## alpha-quartz SiO2, substitutional zirconium on the silicon site paired with an interstitial sodium atom
HSE06 hybrid DFT results
net spin moment (charge +1): 0 μB

## beta-Si3N4, nitrogen vacancy defect
HSE06 hybrid DFT results
net spin moment (charge +3): 0 μB
net spin moment (charge +1): 0 μB
net spin moment (charge 0): 1 μB
net spin moment (charge -1): 0 μB
net spin moment (charge -2): 1 μB
net spin moment (charge -3): 0 μB